Calculated properties

C8H12CuN4O6V2 (No. 14); r2SCAN+rVV10; electron mass in a direction 20° away from the perpendicular to the b–c plane 6.2 m₀; b-axis electron effective mass 25 m₀
TmCrTeO6 (No. 163); r2SCAN+U; principal component of the electric field gradient at the chromium site 0.86 ×10²¹ V/m²; chromium electric field gradient (EFG) asymmetry parameter 0.02; magnitude of CQ(Cr) 3.11 MHz; frequency of the uppermost Cr NQR line 1.56 MHz; principal component of the electric field gradient at the tellurium site 3.08 ×10²¹ V/m²; tellurium electric field gradient (EFG) asymmetry parameter 0.03
K2CaCr2O8·2H2O (No. 2); DFT-r2SCAN; principal component of the electric field gradient at the potassium site 1.08 ×10²¹ V/m²; potassium electric field gradient (EFG) asymmetry parameter 0.72; magnitude of CQ(K) 1.58 MHz; frequency of the uppermost K NQR line 0.856 MHz; principal component of the electric field gradient at the calcium site -1.35 ×10²¹ V/m²; calcium electric field gradient (EFG) asymmetry parameter 0.49
ZrTiSe4 (P2/m); r2SCAN+rVV10; bulk modulus 36 GPa
LiNd2Si2 (No. 127), (201)-oriented surface; the study of adsorption in HSE06 (starting from r2SCAN's structures); HSE06-calculated hydrogen adsorption energy ΔE_H -0.696 eV; CO adsorption energy (HSE06) -1.41 eV; HSE06-calculated ΔE_H* − ΔE_CO* 0.71 eV
magnesium orthovanadate (No. 166), point defect Si(V); r2SCAN with HSE06 band edges (remark: further charges may be stable); ZPL position for electron capture by a center of charge 0 3.60 eV; relaxation energy E_rel (electron capture, initial charge 0) 0.71 eV; mean phonon energy Eph for capture of an electron by the 0 charge state 67 meV; lower-bound Huang-Rhys factor for capture of an electron by the defect with charge 0 10.5; classical barrier height Eb for radiationless electron capture at defect charge 0 2.97 eV; photoluminescence peak energy for radiative recombination of a conduction-band electron with the defect in charge state 0 2.89 eV
YScIn2O6 (No. 146), electrons as charge carriers; HSE06 + SOC; 600 K Seebeck coefficient when doped to 1e+18 carriers per cubic centimeter -462 uV/K; 600 K Seebeck coefficient when doped to 1e+19 carriers per cubic centimeter -267 uV/K; 600 K Seebeck coefficient when doped to 1e+20 carriers per cubic centimeter -102 uV/K
Mn2Nb2O7 (No. 12); r2SCAN+U shifted to the HSE06 gap; zero-frequency electronic refractive index 2.01; high-frequency dielectric constant ε∞ 4.05; refractive index at a wavelength of 589 nm 2.08; optical birefringence (λ → ∞) 0.092; refractive-index anisotropy at 589 nm 0.109; reciprocal dispersive power 20
Y2RuZn4 (No. 129), (110)-oriented surface, outermost layer a half layer of YZn2, subsurface Zn; DFT-r2SCAN; out-of-plane displacement of outer yttrium atoms (positive away from the slab centre) -0.01 angstrom
LiNbRhTl (No. 216); r2SCAN0; theoretical smallest direct gap 2.222 eV
Ca3Cd(CO3)4 (No. 155); r2SCAN shifted to the HSE06 gap; lowest photon energy with direct absorption coefficient α_dir ≥ 1 μm⁻¹ 5.52 eV; theoretical onset energy in excess of the band gap Eg 0.25 eV; lowest photon energy with direct absorption coefficient α_dir ≥ 10 μm⁻¹ 6.88 eV; direct optical absorption coefficient α at λ = 589 nm 0.00 per μm; theoretical maximum power conversion efficiency of a 0.5 μm thick solar cell from direct absorption 0.0 %
BiFeO4 (No. 88); r2SCAN+U; principal component of the electric field gradient at the oxygen site 9.43 ×10²¹ V/m²; oxygen electric field gradient (EFG) asymmetry parameter 0.73; magnitude of CQ(O) 5.83 MHz; frequency of the uppermost O NQR line 1.61 MHz
ordered Ge0.25Si0.75 (No. 115); DFT-HSE06; theoretical min. direct gap 1.20 eV; theoretical band gap with SOC 0.89 eV
In3Ga3Sb2As4 (No. 156); PET-MAD-S 1.6 (machine-learned potential); volume 27.7 Å³ per atom
Cs2CuNbSe4 (No. 70); DFT-r2SCAN; formation energy per atom -1.18 eV/atom
CoAg2Cu3 (P-3m1); DFT-r2SCAN; c13 87.77 GPa; c33 214.8 GPa; c44 33.09 GPa; maximum local spin moment 2.030 Bohr magnetons; νH 0.357; vL (polycrystal) 4.540 km s⁻¹